In5Au3Ba2 in Ibam; r²SCAN; Fermi-level density of states g(EF) in the presence of SOC: 0.50 per eV per atom
MnCr2O8 in P-3, at 300 K; r2SCAN+U+rVV10; median group velocity vg of the heat carriers in the most thermally resistive direction: 1.5 km/s; median phonon lifetime (heat-carrying modes, minimum-κ direction): 18 ps
ordered Sc2Hf0.5Ti0.5In3 in I4/mmm, ε_biax = +1.5% in the (001) plane; PBEsol; atomic volume: 21 Å3/atom
ZnAuPd2Sc4 in R-3m, (0001) slab, outermost layer Au, subsurface Sc and, on the other side, outermost layer Sc, subsurface Pd; r²SCAN; mean surface energy γ: 1.37 J/m²; isotropic part of the mean tensile surface stress: 1.7 N/m
Co2Na2TeO6 in C2/m; r2SCAN+U; average volume of sodium atoms by Bader partitioning: 8.2 Å^3; average volume of cobalt atoms by Bader partitioning: 9.4 Å^3; average volume of tellurium atoms by Bader partitioning: 8.6 Å^3; average volume of oxygen atoms by Bader partitioning: 14.6 Å^3
CeTc4P2 in Cmmm; r²SCAN; Ce 5d orbital occupancy per atom: 2.3; band center ε_5d − EF of occupied Ce states: -3.08 eV; Ce 4f orbital occupancy per atom: 1.1; band center ε_4f − EF of occupied Ce states: -0.48 eV; Tc 4d orbital occupancy per atom: 6.1; band center ε_4d − EF of occupied Tc states: -2.77 eV
Na2HgO2(001) [I4/mmm] with a NaBr(110) [Fm-3m] overlayer, lattice match 3; r2SCAN+rVV10; work of interfacial separation: 0.332 J/m²; d_min (film–substrate): 2.34 angstrom; interface dipole: 1.32 eV
ZnAu5Mg6 in Immm; r²SCAN; unscreened Drude plasma frequency ħω_p: 8.02 eV; lowest unscreened intraband plasma energy over electric-field directions: 7.76 eV; ħω of the lowest plasmon: 8.35 eV; −ε′/ε″ (633 nm): 2.3; αs (opaque sample): 14 %; daylight transmission at 10 nm thickness: 23 %
YZn4Ga2 in Cmmm, at 5 GPa; HSE06; atomic volume: 16 Å3/atom
Al3CuP2Se2 in P-4m2, Se vacancy (VSe); r2SCAN with HSE06 band edges; number of unpaired electrons (q = +2): 0.00; number of unpaired electrons (q = 0): 0.00; number of unpaired electrons (q = -1): 1; number of unpaired electrons (q = -2): 0.00
BaSi4O9 in P321, Tb dopant on a Ba site (TbBa), growth conditions giving the lowest defect formation energy; r2SCAN with HSE06 band edges; formation energy at the VBM for charge state +1: -1.48 eV; formation energy at the VBM for charge state 0: 3.20 eV; formation energy at the VBM for charge state -1: 9.78 eV
Hg0.5625Zn0.3125Cd0.125S0.25Se0.75/MgSe on InP(001); HSE06 + SOC; Ec(MgSe) - Ec(Hg0.5625Zn0.3125Cd0.125S0.25Se0.75): 1.800 eV; Ev(Hg0.5625Zn0.3125Cd0.125S0.25Se0.75) - Ev(MgSe): 1.006 eV; theoretical bandgap of Hg0.5625Zn0.3125Cd0.125S0.25Se0.75: 0.717 eV; theoretical bandgap of MgSe: 3.524 eV